Computed values

compound	symmetry	method	remark	result
BiRuO3	R3c	PBE	-	conventional cell volume (hexagonal axes) 370.6 Å³; number of formula units Z 6
Hf3Ge	P42/n	revTPSS	-	volume of the unit cell (Z = 8) 631.7 Å³
Sr3Ni10O17	C2/m	PBE+U	-	unit cell volume 690.0 Å³; number of atoms in the cell 60
Eu2Sn2O7	Fd-3m	r2SCAN	-	volume of the unit cell (88 atoms) 1160 Å³
MoReS2Se2	R3m	PBE+D3(BJ)	-	cell volume V (hexagonal axes) 329.2 Å³; number of formula units Z 3
Pb16PdZr3Ti12O48	Pm	HSEsol	-	unit cell volume (80 atoms) 1038 Å³; volume per atom 12.98 Å³
Pb(OH)I	P3m1	r²SCAN+rVV10	-	unit cell volume 85.44 Å³; number of formula units Z 1
CuAl2-type Ta2Ni	I4/mcm	BEEF-vdW	-	unit cell volume 189.7 Å³; number of formula units Z 4
IrCu2Ga	P4/mmm	PBEsol	-	volume of the unit cell (Z = 1) 50.65 Å³
K2S3	Cmc2_1	PET-MAD-S 1.6 (machine-learned potential)	-	unit cell volume 545.1 Å³; number of formula units Z 4
Sc9Al3N2	P-3m1	r2SCAN	-	volume of the conventional unit cell 259.6 Å³; number of formula units Z 1; volume per atom 18.54 Å³
Na2Fe(SO4)F3	P2_1/m	r²SCAN+U	-	cell volume (Z = 2) 271.3 Å³
Ca2MgReN4	Pmn2_1	r2SCAN	-	unit cell volume 246.2 Å³; number of atoms in the cell 16; volume per atom 15.39 Å³
Pd2AgHg	P4/mmm	r2SCAN	-	conventional cell volume (4 atoms) 67.14 Å³; volume per atom 16.78 Å³
La3CuPbS7	P6_3	PBEsol	-	unit cell volume (24 atoms) 547.2 Å³
CuMn2Cl6	C2/m	r²SCAN+U+rVV10	-	volume of the conventional unit cell 372.8 Å³; number of formula units Z 2
MgLu	P-6m2	PBEsol	-	conventional cell volume 51.32 Å³; number of formula units Z 1; volume per atom 25.66 Å³
LiBPbO4	I-4	PBE	-	unit-cell volume (Z = 2) 170.3 Å³
zinc-blende GaN	F-43m	PBE+D3(BJ)-ATM	-	cell volume V 92.46 Å³; number of formula units Z 4
NaCl-type LaS	-	optB88-vdW	-	cell volume V (8 atoms) 206.1 Å³; volume per atom 25.76 Å³
SnPbGe3Si3	Pm	GAM	-	volume of the unit cell 211.3 Å³; number of atoms in the cell 8
C15 NdPt2	-	r2SCAN	-	volume of the conventional unit cell 466.1 Å³; number of atoms in the cell 24
cubic diamond (C)	-	PET-MAD-S 1.6 (machine-learned potential)	-	unit cell volume (8 atoms) 44.98 Å³
Cs3O4F	I4/mmm	SevenNet-l3i5 (machine-learned potential)	-	unit cell volume (Z = 2) 417.2 Å³
Ca3AgRuO6	R-3c	r2SCAN	-	unit cell volume (hexagonal axes) 838.2 Å³; number of formula units Z 6
CBr3F3Ge	C2/m	rVV10	-	unit cell volume (32 atoms) 757.8 Å³
Sb2SSe2	C2/m	MACE-MPA-0+D3(BJ) (machine-learned potential)	doubtful: it relaxed to a cell whose proportions differ from the given one's by over 8%	unit cell volume 544.9 Å³; number of formula units Z 4
Pb2TiNbO6	P4/mmm	PBEsol	-	unit-cell volume 126.4 Å³; number of atoms in the cell 10; volume per atom 12.64 Å³
CdSnO3	C2/m	PBEsol	-	unit cell volume 279.3 Å³; number of formula units Z 4
KAuO2	Cmce	r2SCAN	-	volume of the conventional unit cell 527.4 Å³; number of atoms in the cell 32
BSi2P	I-42d	PBEsol	-	cell volume (Z = 4) 241.5 Å³
WMoO6	Cmmm	PET-OMat-S (machine-learned potential)	-	volume of the unit cell 739.7 Å³; number of formula units Z 6; volume per atom 15.41 Å³